Simulation summary

We ran optPBE-vdW on Sc3CrN4 in P2/c and found that its largest single-site spin moment (m_max) is 2.442 μB.
When CuZn2P2O8 in P-1 (-2.4% biaxial strain in the (100) plane) is calculated with HSE, the largest single-site spin moment (m_max) is 0.758 μB, the strain energy is 7.040 meV/atom and the average in-plane stress (tensile positive) is -4.008 GPa.
When the (11-20) Ta2VO6 surface in P-31m (10.3 Å film) is calculated with GGA-PBEsol, the largest single-site spin moment (m_max) is 1.713 μB.
We ran PBEsol+SOC on CaFeTaO5 in C2/c and found that its largest single-site spin moment (m_max) is 3.799 μB and its maximum absolute site-resolved orbital moment m_orb is 0.015 μB.